DFT results

formula; space group; functional; yttrium 4d occupation number per atom; occupied Y 4d band centre relative to E_F [eV]; silver 4d occupation number per atom; occupied Ag 4d band centre relative to E_F [eV]; aluminum 3p occupation number per atom; occupied Al 3p band centre relative to E_F [eV]
Y2MgAg4Al3; P-4m2, tetragonal; DFT-r2SCAN; 2.1; -1.82; 9.7; -5.55; 2.7; -2.47